| Compound | Symmetry | Case | Theory | Remark | Result |
|---|---|---|---|---|---|
| beta-FeSi2 | - | silicon-site nitrogen, Wyckoff position 16g (0.13, 0.23, 0.45) | r²SCAN with HSE06 band edges | - | emission width at 300 K (electron capture at charge 0) 0.26 eV |
| Cu2Al2SeS3 | C2 | S vacancy, site 4c at 0.25 0.27 0.74 | r²SCAN with HSE06 band edges | further charges may be stable | emission width at 300 K (hole capture at charge -1) 0.30 eV |
| cubic YLa3O6 | Ia-3, cubic | oxygen vacancy | r²SCAN with HSE06 band edges | further charges may be stable | emission width at 300 K (hole capture at charge +1) 0.50 eV |
| cubic La2BaO4 | Fd-3m, cubic | antisite barium on the lanthanum sublattice | r²SCAN with HSE06 band edges | further charges may be stable | emission width at 300 K (electron capture at charge 0) 0.55 eV |
| modified spinel Mg2SiO4 | - | magnesium vacancy, at (0, 0, 0), Wyckoff 4a | r²SCAN with HSE06 band edges | further charges may be stable | emission width at 300 K (electron capture at charge -1) 0.81 eV |
| tetragonal HoNaRb2F6 | I4/m, tetragonal | sodium-site neodymium | r²SCAN with HSE06 band edges | - | emission width at 300 K (hole capture at charge +1) 0.78 eV |
| monoclinic TiAl4O8 | C2/m, monoclinic | oxygen-site chlorine, 4i Wyckoff site with reduced coordinates (0.44, 0, 0.08) | r²SCAN with HSE06 band edges | further charges may be stable | emission width at 300 K (hole capture at charge 0) 0.67 eV |
| β-Zn2P2O7 | C2/m | Al on Zn's site | r²SCAN with HSE06 band edges | further charges may be stable | emission width at 300 K (hole capture at charge 0) 0.84 eV |
| ε-GaSe | - | selenium-site bromine, Wyckoff position 2g (0, 0, 0.35) | r²SCAN+rVV10 with HSE06 band edges | - | emission width at 300 K (hole capture at charge 0) 0.45 eV |
| AlTaO4 | Pbcn | interstitial Al | r²SCAN with HSE06 band edges | further charges may be stable | emission width at 300 K (hole capture at charge +2) 0.70 eV |
| olivine-type SnMg2S4 | - | tin-site aluminum | r²SCAN with HSE06 band edges | - | emission width at 300 K (electron capture at charge 0) 0.48 eV |
| tetragonal Au2Sr4BaO8 | I4/mmm, tetragonal | antisite gold on the barium sublattice | r²SCAN with HSE06 band edges | further charges may be stable | emission width at 300 K (electron capture at charge 0) 0.43 eV |
| α-Al2O3 | R-3c, rhombohedral | oxygen-site arsenic | r²SCAN with HSE06 band edges | further charges may be stable | emission width at 300 K (hole capture at charge -1) 0.77 eV |
| monoclinic VAlO4 | C2/m, monoclinic | oxygen-site chlorine, 4i Wyckoff site with reduced coordinates (0.14, 0, 0.01) | r²SCAN with HSE06 band edges | further charges may be stable | emission width at 300 K (hole capture at charge 0) 0.51 eV |
| monoclinic HfKS2F | P2_1/m, monoclinic | potassium vacancy | r²SCAN with HSE06 band edges | further charges may be stable | emission width at 300 K (electron capture at charge 0) 0.55 eV |
| AgScSe2 | P-3m1 | Sc on Ag's site | r²SCAN with HSE06 band edges | further charges may be stable | emission width at 300 K (hole capture at charge +1) 0.27 eV |
| alpha-Si3N4 | P31c, trigonal | silicon-site aluminum, 6c (0.09, 0.83, 0.29) | HSE06 | further charges may be stable | emission width at 300 K (electron capture at charge 0) 0.66 eV |
| CaF2 | Fm-3m | Cl on F's site | r²SCAN with HSE06 band edges | - | emission width at 300 K (electron capture at charge +1) 0.86 eV |
| w-BN | P6_3mc, hexagonal | nitrogen-site carbon | r²SCAN with HSE06 band edges | - | emission width at 300 K (electron capture at charge 0) 0.50 eV |
| CaFe2O4-type Co2CaO4 | - | oxygen-site chlorine, 4c (0.3, 0.25, 0.85) | r²SCAN with HSE06 band edges | further charges may be stable | emission width at 300 K (hole capture at charge 0) 0.33 eV |
| tetragonal Li3NaSiO4 | I4_1/a, tetragonal | oxygen-site fluorine, Wyckoff position 16f (0.05, 0.42, 0.7) | r²SCAN with HSE06 band edges | - | emission width at 300 K (hole capture at charge -1) 0.89 eV |
| orthorhombic MgSi2B12 | Pnma, orthorhombic | hydrogen in an interstitial position | r²SCAN with HSE06 band edges | - | emission width at 300 K (hole capture at charge -1) 0.36 eV |
| polar orthorhombic ZrO2 | - | lithium in an interstitial position | HSE06 | further charges may be stable | emission width at 300 K (hole capture at charge 0) 0.66 eV |
| monoclinic Sr5Ge2N6 | C2/c, monoclinic | strontium vacancy, Wyckoff position 8f (0.16, 0.41, 0.72) | r²SCAN with HSE06 band edges | further charges may be stable | emission width at 300 K (electron capture at charge -1) 0.47 eV |